Computed values

Na₇LiS₄ (P-43m) by PET-OMAD-S (machine-learned potential) → bulk modulus 31 GPa
RuWN (P4/nmm) by PET-MAD-S 1.6 (machine-learned potential) → bulk modulus 337 GPa
CaSc₂ZnN (P4/mmm) by DFT-r2SCAN → bulk modulus 86 GPa
SbO₂F (P2₁/c) by r²SCAN+rVV10 → bulk modulus 66 GPa
monazite NdVO₄ by DFT-r2SCAN → bulk modulus 113 GPa
HfTi3Al2C2 (P3m1) by DFT-r2SCAN → bulk modulus 144 GPa
CeScS₂ (P-3m1) by DFT-PBE → bulk modulus 81 GPa
wurtzite InN, at 1.5 GPa by DFT-PBEsol → bulk modulus 142 GPa [measured: InN (wurtzite, P63mc) at ambient pressure: bulk modulus = 125.5 GPa (X-ray diffraction)]
TiVBe3 (P4/mmm) by DFT-r2SCAN → bulk modulus 139 GPa
delafossite AgInO2 (R-3m) by DFT-PBEsol → bulk modulus 125 GPa
LaLuF₆ (Pmn2₁) by DFT-r2SCAN → bulk modulus 102 GPa
Li₄Zn₃O₅ (I-4m2) by DFT-PBE → bulk modulus 98 GPa